{"formula": "nickel palladium silicide (NiPdSi₂)", "sg": "P2₁/m", "xc": "GGA-PBEsol", "ΔE_f [eV/atom]": -0.59}
{"formula": "Ba₂Ge₃Sn", "sg": "Pmm2", "xc": "vdW-DF-C09", "remark": "doubtful: it includes the strain energy of another functional's geometry", "ΔE_f [eV/atom]": -0.61}
{"formula": "thallium silver cadmium chloride (TlAgCdCl₆)", "sg": "P3̄1c", "xc": "r2SCAN+rVV10", "ΔE_f [eV/atom]": -1.04}
{"formula": "La7Ru3", "sg": "Pnma", "xc": "r²SCAN", "ΔE_f [eV/atom]": -0.30}
{"formula": "Sb2O5", "sg": "C2/c", "case": "no spin", "xc": "r²SCAN", "ΔE_f [eV/atom]": -1.42, "lab value": "Sb2O5 (C2/c): formation enthalpy -230 kcal/mol (298 K)"}
{"formula": "Sr₂PdGa intermetallic", "sg": "R3m", "xc": "r2SCAN+rVV10", "ΔE_f [eV/atom]": -0.55}
{"formula": "sodium indium tin bromide (NaInSnBr₄)", "sg": "P2₁/m", "xc": "r2SCAN+rVV10", "ΔE_f [eV/atom]": -0.97}
{"formula": "GdC2", "sg": "I4/mmm", "xc": "rev-vdW-DF2", "ΔE_f [eV/atom]": -0.28, "lab value": "formation enthalpy -25 kcal/mol (298 K)"}
{"formula": "Ba₅SrPd₄ intermetallic", "sg": "C2/m", "xc": "r²SCAN", "ΔE_f [eV/atom]": -0.46}
{"formula": "C₁₈H₁₅ClN₂", "sg": "P1̄", "xc": "r2SCAN+rVV10", "ΔE_f [eV/atom]": -0.02}
{"formula": "magnesium hafnium arsenide (Mg₂HfAs)", "sg": "Pm", "xc": "r2SCAN+rVV10", "ΔE_f [eV/atom]": -0.53}
{"formula": "TiVRhAl", "sg": "F-43m", "xc": "r²SCAN", "ΔE_f [eV/atom]": -0.77}
{"formula": "Zr₄Ti₂MoBi intermetallic", "sg": "Amm2", "xc": "r²SCAN", "ΔE_f [eV/atom]": -0.06}
{"formula": "SrIrAl₃ intermetallic", "sg": "Imma", "xc": "r²SCAN", "ΔE_f [eV/atom]": -0.62}
{"formula": "TaNbWAl intermetallic", "sg": "P4mm", "case": "1/1 superlattice", "xc": "r²SCAN", "ΔE_f [eV/atom]": -0.15}
{"formula": "GdAgOSe", "sg": "P4bm", "xc": "r²SCAN", "ΔE_f [eV/atom]": -2.13}
{"formula": "TaAu2", "sg": "Immm", "xc": "rSCAN", "remark": "doubtful: it includes the strain energy of another functional's geometry", "ΔE_f [eV/atom]": -0.05}
{"formula": "aluminium niobate", "sg": "I4₁md", "xc": "r²SCAN", "ΔE_f [eV/atom]": -3.03}
{"formula": "cesium rubidium uranium bromide (CsRb₂UBr₆)", "sg": "P2₁/c", "xc": "r2SCAN+U", "ΔE_f [eV/atom]": -1.95}
{"formula": "Pm₂CN₂S₂", "sg": "C2/m", "xc": "r²SCAN", "ΔE_f [eV/atom]": -1.63}
{"formula": "aluminum titanium sulfide (Al₂TiS₄)", "sg": "R3m", "xc": "r2SCAN+rVV10", "ΔE_f [eV/atom]": -1.32}
{"formula": "rubidium plutonium bromide (Rb₃PuBr₇)", "sg": "Cm", "xc": "r2SCAN+U", "ΔE_f [eV/atom]": -1.81}
{"formula": "Ti₃WRu₂ intermetallic", "sg": "P4/mmm", "xc": "optB86b-vdW", "remark": "doubtful: it includes the strain energy of another functional's geometry", "ΔE_f [eV/atom]": -0.50}
{"formula": "magnesium zinc oxide (Mg₂ZnO₃)", "sg": "Cmcm", "xc": "HSE", "ΔE_f [eV/atom]": -2.33}